With r2SCAN meta-GGA, we obtain for Zn₂Cd₂CaTe₅ [#160] (under uniaxial strain of -1.5% in the [0001] direction) a wavenumber of the lowest-lying optical phonon at the Brillouin zone centre (negative if imaginary) of 10.04 cm^-1.

With DFT (PBEsol), we obtain for CdCuAgSiSe₄ [#82] a wavenumber of the lowest-lying optical phonon at the Brillouin zone centre (negative if imaginary) of 32.88 cm^-1.

With r2SCAN+D3(BJ), we obtain for GaBa₂O₃Cl [#129] a wavenumber of the lowest-lying optical phonon at the Brillouin zone centre (negative if imaginary) of 42.12 cm^-1, an orientationally averaged electronic relative permittivity ε_r,∞ of 3.911, a direction-averaged n(0) of 1.978 and a double refraction (n_e − n_o) of -0.067.

Calculations on AlCuMo₂ [#123] (keeping the Ti₂CuAl lattice) with EAM (force field) (remark: doubtful: it relaxed to a cell whose proportions differ from the given one's by over 8%) yield a wavenumber of the lowest-lying optical phonon at the Brillouin zone centre (negative if imaginary) of 127.2 cm^-1.

With r2SCAN meta-GGA, we obtain for ordered Mg₀.₂Cd₀.₈Se₀.₂Te₀.₈ [#160] a wavenumber of the lowest-lying optical phonon at the Brillouin zone centre (negative if imaginary) of 21.42 cm^-1.

Calculations on ThLi₂Rb₂O₄ [#12] with r2SCAN+D3(BJ)-ATM yield a wavenumber of the lowest-lying optical phonon at the Brillouin zone centre (negative if imaginary) of 47.56 cm^-1, an orientationally averaged electronic relative permittivity ε_r,∞ of 3.227 and a direction-averaged n(0) of 1.796.

Calculations on PGaSO₆ [#149] with r2SCAN+D3(BJ) yield a wavenumber of the lowest-lying optical phonon at the Brillouin zone centre (negative if imaginary) of -428.9 cm^-1.

With r2SCAN+D3(BJ), we obtain for OsOBr2 [Immm] a wavenumber of the lowest-lying optical phonon at the Brillouin zone centre (negative if imaginary) of 87.86 cm^-1.